DFT results

monoclinic NaLiSb₂Se₄ (Cm), (010) facet, film thickness 8.6 Å by PBEsol → mean NN distance 2.609 angstrom, film thickness t from the outermost nuclear positions 6.125 angstrom, shortest interatomic distance 2.494 angstrom
hexagonal RbAs₄O₆I (P6/mmm) by DD-r²SCANH with spin-orbit coupling → calculated band-gap energy 4.48 eV
Cu3Au-type HfIr₃ by revPBE (remark: without LO-TO splitting) → top zone-centre optical mode 174 cm^-1
NbCl5 (P-1) by r²SCAN+rVV10, harmonic → min ω_opt(Γ) (r2SCAN, < 0 if imaginary) 44 cm^-1, highest zone-centre mode frequency from r²SCAN, neglecting LO–TO splitting 416 cm^-1, ω_min at cell-doubling q-points (r2SCAN, negative if imaginary) 26 cm^-1, r2SCAN most negative phonon frequency (0 if no imaginary modes) 0 cm^-1, maximum phonon frequency (r2SCAN) 440 cm^-1, mean phonon wavenumber at the r²SCAN level 187 cm^-1
orthorhombic Tl₂InBr₃ (Cmcm) by HSE06 → calculated band-gap energy 2.31 eV
monoclinic RbCrCl₃ (C2/c) by PBE+U → max. atomic moment 3.43 Bohr magnetons, J_s 0.00 T, energetic preference for ferromagnetism over the lowest-lying alternative ordering -21 meV per magnetic atom
rhombohedral ScSbSe₂Te (R3m), free-standing 2D crystal, number of layers: 1 by PET-OMat-S+D3(BJ) (machine-learned potential) → cleavage energy 0.41 J/m^2
cubic CsPbF3 (Pm-3m), +2% biaxial strain in the (001) plane by WC → lowest q = 0 optical phonon frequency ν_opt (minus sign if imaginary) -48.56 cm^-1
tetragonal TiAl₂Ru₃ (P4/mmm) by LDA → DOS near E_F (about ±0.2 eV) 0.669 states/eV per atom
hexagonal Ti₃Mn₃BP₂ (P-62m) by r2SCAN → max. atomic moment 2.29 Bohr magnetons, J_s 0.00 T, absolute spin polarisation at the Fermi level 0.0 %, energetic preference for ferromagnetism over the lowest-lying alternative ordering -27 meV per magnetic atom
monoclinic MgZrBr₄Cl₂ (C2) by r²SCAN+rVV10 → total magnetic moment per atom 0.00 μB per atom
monoclinic WTeO₅ (P2₁) by r²SCAN+rVV10 → formation enthalpy -1.79 eV/atom
cubic antiperovskite Na₃OCl, (001) in-plane biaxial strain of +1% by LDA → calculated smallest direct gap 1.986 eV
Li2ZrN2 (P-3m1) by GW (G₀W₀@PBEsol) → calculated band-gap energy 2.64 eV
cubic Rb₂SiF₆ (Fm-3m) by PBEsol (remark: doubtful) → hole effective mass (harmonic mean over directions) 8.374 m_0
1.4-µm-thick AlSb doped at 3×10¹⁶ cm⁻³ by VASP (mBJ) (remark: an upper limit) → log10 tunneling leakage at breakdown -20 A/cm²